We ran r2SCAN on monoclinic MgPd4Pt3 (C2/m, no. 12) and found that its reflectance (λ = 450 nm) is 62 %, its reflectance (λ = 550 nm) is 66 %, its reflectance (λ = 633 nm) is 70 % and its reflectance (λ = 650 nm) is 70 %.
When hexagonal Dy6FeTe2 (P-62m, no. 189) is calculated with r2SCAN+rVV10, the number of electrons in occupied 5d states per Dy atom is 2.2, the occupied Dy 5d band centre relative to EF is -1.70 eV, the number of electrons in occupied 3d states per Fe atom is 6.7, the occupied Fe 3d band centre relative to EF is -2.40 eV, the number of electrons in occupied 5s states per Te atom is 1.6 and the occupied Te 5s band centre relative to EF is -12.64 eV.
We ran r2SCAN with HSE06 band edges on Ta_i in fergusonite lutetium orthotantalate (C2/c, no. 15) and found that its emission FWHM at 300 K for hole capture in charge state +3 is 0.61 eV.
When the (100) surface of InGaWO6 (P-421m) (4.7 Å film) is calculated with r2SCAN, the E_surf is 1.04 J/m^2.
We ran r2SCAN+rVV10 with HSE06 band edges on the cubic HfO2(110)/RhF3(10-14) interface and found that its valence-band offset (film minus the substrate) is -0.01 eV and its conduction-band offset (film minus the substrate) is 2.22 eV.
We ran r2SCAN on triclinic Sr2CaAlWN5 (P-1, no. 2) and found that its atomic volume is 16.1 Å³/atom.
When Rb2Si3Te5 (C2/m) is calculated with HSE06 (remark: doubtful: the gap is so narrow that the bands may be inverted), the direction-averaged hole mass mh (harmonic mean) is 0.432 m0.
We ran a dielectric-dependent hybrid with spin–orbit coupling on the β-Ga2O3/β-Ga1.25Al0.75O3 heterojunction, (010) orientation, at the in-plane lattice constant of β-AlGaO3 and found that its conduction-band offset (second layer minus the first layer) is 0.820 eV, its calculated Eg(first layer) is 5.234 eV and its calculated Eg(second layer) is 6.045 eV.
When tetragonal Pd5Cu2In (I4/mmm, no. 139) is calculated with r2SCAN, the dNN(Pd–Cu) is 2.70 Å, the dNN(Pd–In) is 2.70 Å and the shortest Pd–Pd distance is 2.70 Å.
When trigonal Nb3Ru3Ge2Si (P31m, no. 157) is calculated with r2SCAN, the number of electrons in occupied 4p states per Ge atom is 2.9, the occupied Ge 4p band centre relative to EF is -3.99 eV, the number of electrons in occupied 3p states per Si atom is 2.7 and the occupied Si 3p band centre relative to EF is -4.33 eV.
We ran r2SCAN on tetragonal Zr2Co2In(201) (P4/mbm, no. 127) and found that its E_surf is 1.76 J/m^2.
We ran r2SCAN on tetragonal SBT (remark: has imaginary modes) and found that its ε∞ is 5.46, its n is 2.34, its birefringence is 0.099, its reflectance R (hν < Eg) is 0.161, its electronic polarisability is 26.9 Å³ per formula unit and its ωLO,max is 784 cm-1. When SrBi2Ta2O9 (Cmc21) is measured, the electronic permittivity is 5.3 and the refractive index is 2.25 (film, at 1064 nm).